- Au2Ni4MnMgN2 in I4/mmm: HSE03 (remark: not the ground state; doubtful) conventional cell volume 241.9 Å³, number of formula units Z 2, volume per atom 12.09 Å³
- Cs3Na3Be3B4O12 in R3m: PBEsol unit cell volume (hexagonal axes) 1045 Å³, number of atoms in the cell 75
- calcite-type TiBO3 in R-3c: PBE unit cell volume (hexagonal axes) 286.5 Å³, number of formula units Z 6
- WP in P-6m2: PBE unit cell volume (Z = 1) 29.30 Å³, volume per atom 14.65 Å³
- double perovskite CuBiCs2Cl6: HSEsol volume of the conventional unit cell 1123 Å³, number of atoms in the cell 40
- Ti2Hf2N3 in C2/m: r2SCAN unit-cell volume (Z = 2) 167.9 Å³
- TlOCl in Pmmn: SCAN+rVV10 conventional cell volume 125.2 Å³, number of formula units Z 2, volume per atom 20.87 Å³
- PbCu6 in R-3m: HISS+SOC (remark: doubtful: it relaxed to a cell whose proportions differ from the given one's by over 8%) unit cell volume (hexagonal axes, Z = 3) 292.7 Å³
- Y3Ga3In2N8 in P2/m: r2SCAN conventional cell volume 202.6 Å³, number of formula units Z 1
- GaInMg2Sr in Fmm2: HSE06 unit cell volume 526.6 Å³, number of atoms in the cell 20
- PbGe2 in P-3m1: AM05 unit-cell volume 174.3 Å³, number of atoms in the cell 6, volume per atom 29.05 Å³
- CsNa2Ba2H4I2Cl in I4/mmm: r2SCAN unit cell volume 641.8 Å³, number of atoms in the cell 24, volume per atom 26.74 Å³
- W2MoSi6 in Fmmm: SevenNet-0 (machine-learned potential) unit cell volume 492.5 Å³, number of formula units Z 4, volume per atom 13.68 Å³
- ReWNb2S8 in Pm: rVV10 unit-cell volume (24 atoms) 457.3 Å³
- NiTe2 in Pa-3: PBEsol conventional cell volume 251.4 Å³, number of atoms in the cell 12
- Cs3Au2I in P4/mmm: LDA unit-cell volume 216.0 Å³, number of formula units Z 1
- NaMgTeI in P3m1: mBEEF conventional cell volume (Z = 1) 134.4 Å³, volume per atom 33.59 Å³
- Ba2CrNbS6 in Fm-3m: MS1 (remark: not the ground state) unit-cell volume 907.0 Å³, number of atoms in the cell 40, volume per atom 22.68 Å³
- NbTaO5 in Cm: PBEsol unit cell volume (Z = 2) 193.7 Å³
- HfLaNO2 in I212121: PBEsol cell volume V 274.0 Å³, number of formula units Z 4
- Ga2Sr3O6 in P21: r2SCAN+rVV10 unit cell volume (Z = 2) 349.8 Å³
- In2Te in P-3m1: r2SCAN+rVV10 conventional cell volume (3 atoms) 90.42 Å³
- TiTaAg2 in P-6m2: PBEsol cell volume V (4 atoms) 67.09 Å³, volume per atom 16.77 Å³
- Zn2MgO3 in Cmc21: r2SCAN+rVV10 unit-cell volume (24 atoms) 281.5 Å³, volume per atom 11.73 Å³